DFT results

C15 CaAl2 [Fd-3m]
functional: PBEsol
unit cell volume: 500.0 Å³
number of formula units Z: 8

ordered CdS0.2Te0.8 [I-4]
functional: HSE06
unit cell volume (20 atoms): 662.1 Å³

ScIrPdZn [F-43m]
functional: r2SCAN
unit cell volume (Z = 4): 244.6 Å³

WTiSi4 [Cmme]
functional: PET-OMAD-S (machine-learned potential)
unit cell volume (24 atoms): 326.5 Å³
volume per atom: 13.60 Å³

TaZrCoSi2 [C2/m]
functional: PET-OMat-S (machine-learned potential)
unit cell volume (20 atoms): 301.4 Å³
volume per atom: 15.07 Å³

La2Zn5Pb [Cmcm]
functional: r2SCAN
unit cell volume (32 atoms): 702.1 Å³

K2CdSnO4 [I-4]
functional: PBEsol
unit cell volume (16 atoms): 287.3 Å³

Rb2MnHgF6 [Fm-3m]
functional: PBEsol+U
remark: doubtful
unit cell volume: 670.0 Å³
number of formula units Z: 4

TaAl [Cmmm]
functional: PBEsol
unit cell volume: 196.9 Å³
number of atoms in the cell: 12
volume per atom: 16.41 Å³

C6HI2N3O6 [C2]
functional: HSE06+D3
unit cell volume: 565.2 Å³
number of formula units Z: 2
volume per atom: 15.70 Å³

Zr2Se [P6_3/mmc]
functional: PBEsol
unit cell volume (6 atoms): 126.8 Å³

Rb2LiTe3 [Cmcm]
functional: PET-OMat-S (machine-learned potential)
unit cell volume (Z = 4): 1067 Å³